DFT results

## hexagonal PtTmAs (P63/mmc)
DFT-r2SCAN results
remark: 4f levels left out
energy above the convex hull: 29 meV/atom
total DOS at the Fermi energy: 0.20 per eV per atom
Sommerfeld constant without mass enhancement: 1.44 mJ/(mol K²)
ρ: 12.5 g/cc
formation energy with SOC: -1.332 eV/atom

## rhombohedral V3Ta2Si (R-3m)
DFT-r2SCAN results
energy above the convex hull: 43 meV/atom
cohesive energy per atom: 6.13 eV/atom
total DOS at the Fermi energy: 0.85 per eV per atom
Sommerfeld constant without mass enhancement: 12.00 mJ/(mol K²)
ρ: 10.28 g/cc
formation energy with SOC: -0.369 eV/atom